Computed values

| Compound | Space group | Method | Result |
|---|---|---|---|
| D022 TaAl3 | - | GGA-PBEsol | average DOS within approximately ±0.2 eV of the Fermi level 0.169 states/eV per atom; mean Fermi speed 3.278 10⁵ m/s; shear modulus (VRH average) 109.4 GPa; VRH-averaged elastic modulus E 260.0 GPa; c11 259.4 GPa; c12 103.3 GPa |
| monoclinic Ba2NpHfO6 | No. 12 | r2SCAN+U | electric field gradient V_zz at Ba -4.52 ×10²¹ V/m²; EFG asymmetry parameter η at the Ba site 0.57; abs(C_Q) for Ba 25.8 MHz; maximum barium nuclear quadrupole resonance (NQR) frequency 13.6 MHz; electric field gradient V_zz at Hf -1.74 ×10²¹ V/m²; EFG asymmetry parameter η at the Hf site 0.78 |
| tetragonal InBi | No. 129 | r2SCAN+rVV10 | average on-site harmonic force constant for indium 57 N/m; average on-site harmonic force constant for bismuth 59 N/m |
| orthorhombic Ca3C3Se | No. 65 | r2SCAN meta-GGA | distance to the convex hull 132 meV per atom; energy of cohesion 5.25 eV atom⁻¹; D_calc 2.65 g/cc |